DFT results

Within HSE06+SOC, mobile holes (h⁺) in trigonal ZnPdTeO6 (space group P-31c) is found to have a Seebeck coefficient at 900 K (doping 1e+18 per cm³) of 854 μV/K, a Seebeck coefficient at 900 K (doping 1e+19 per cm³) of 656 μV/K, a Seebeck coefficient at 900 K (doping 1e+20 per cm³) of 457 μV/K and a Seebeck coefficient at 900 K (doping 1e+21 per cm³) of 258 μV/K.
Within r²SCAN, brownmillerite Sr2In2O5 (space group Ima2) ((100)-plane biaxial strain: +1.6%, cell clamped out of plane) is found to have a calculated band gap of 1.43 eV.